Simulation summary

PBEsol run on Al₅Ti₂W (Pmm2, orthorhombic) finished: elastic Debye temperature = 486.6 K
r2SCAN+D4 run on Au₃C₆LiNa₂ (R32, rhombohedral) finished: mean electron effective mass = 0.30 electron masses
Boltzmann equation in r2SCAN run on B₂CaO₆Ti (R3̄, rhombohedral), temperature: 300 finished: mean lattice thermal conductivity at 300 K by the Boltzmann equation in r2SCAN = 8.89 W/(m K), lattice thermal conductivity in r2SCAN at 300 K in the worst direction = 6.38 W/(m K), ratio of the best direction's lattice thermal conductivity to the worst's at 300 K by the Boltzmann equation in r2SCAN = 1.59, mean width of the phonons, as a share of their frequency, at 300 K by the Boltzmann equation in r2SCAN = 1.52 %, share of the lattice thermal conductivity that is tunnelling between modes at 300 K by the Boltzmann equation in r2SCAN = 4.32 %
HSE06 run on molybdenum finished: density of states within about 0.4 eV of the Fermi level = 0.472 states/eV per atom, shear modulus (Hill average) = 143.9 GPa, Young's modulus (Hill average) = 370.1 GPa, elastic constant C11 = 539.7 GPa, elastic constant C12 = 162.1 GPa, elastic constant C44 = 119.9 GPa [experimental value: shear modulus 117 GPa (297 K), Young's modulus 325 GPa (293 K), C11 460 GPa (bcc), C12 176 GPa (bcc, single crystal, 298 K), C44 110 GPa (single crystal, 293 K, ultrasonic)]